BiCuSeO (space group P4/nmm)
functional: DFT (PBEsol)
volume of the conventional unit cell: 135.1 Å³
number of atoms in the cell: 8

Nb4VO5 (niobium vanadium oxide) (space group P4/mmm)
functional: DFT (PBEsol)
volume of the conventional unit cell (30 atoms): 354.3 Å³

Ga2Al2BP5 (space group R3m)
functional: GFN1-xTB (tight binding)
volume of the conventional unit cell (hexagonal axes): 599.8 Å³
number of formula units Z: 3

intermetallic Au3Cd4 (space group Immm)
functional: DFT (PBEsol)
volume of the conventional unit cell (Z = 2): 261.1 Å³

GeSSe (space group P2_1/m)
functional: rVV10
volume of the conventional unit cell: 132.6 Å³
number of atoms in the cell: 6

intermetallic WTa2Ru5 (space group Fmm2)
functional: SG4
volume of the conventional unit cell (32 atoms): 470.9 Å³
volume per atom: 14.71 Å³

intermetallic Nb5Ga3 (space group I4/mcm)
functional: r²SCANh
volume of the conventional unit cell: 536.0 Å³
number of formula units Z: 4

HgZrTe2 (mercury zirconium telluride) (space group P6_3/mmc)
functional: r2SCAN meta-GGA
volume of the conventional unit cell: 262.4 Å³
number of atoms in the cell: 8
volume per atom: 32.80 Å³

intermetallic Ti3WAl2 (space group P4/mmm)
functional: r2SCAN meta-GGA
volume of the conventional unit cell: 96.63 Å³
number of formula units Z: 1

intermetallic CaIn2Ir4Sn4 (space group I-42m)
functional: r2SCAN meta-GGA
volume of the conventional unit cell (22 atoms): 473.0 Å³
volume per atom: 21.50 Å³

Ba2P2Se6 (space group P2_1/c)
functional: r2SCAN meta-GGA
volume of the conventional unit cell: 592.4 Å³
number of formula units Z: 2

ZnO (zinc oxide) (space group Pnma)
functional: r2SCAN meta-GGA
volume of the conventional unit cell: 193.1 Å³
number of formula units Z: 8

NiZn8 (space group I4/mmm)
functional: DFT (PBEsol)
volume of the conventional unit cell (Z = 2): 237.3 Å³
volume per atom: 13.18 Å³

Al3InN4 (space group Pmmm)
functional: revPBE
volume of the conventional unit cell: 78.55 Å³
number of atoms in the cell: 8
volume per atom: 9.819 Å³

Ca2PI (space group R-3m)
functional: PET-OMAD-S (machine-learned potential)
volume of the conventional unit cell (hexagonal axes): 342.4 Å³
number of atoms in the cell: 12

InCo2AsP (space group Fmm2)
functional: MACE-MPA-0 (machine-learned potential)
remark: doubtful: it relaxed to a cell whose proportions differ from the given one's by over 8%
volume of the conventional unit cell: 307.5 Å³
number of formula units Z: 4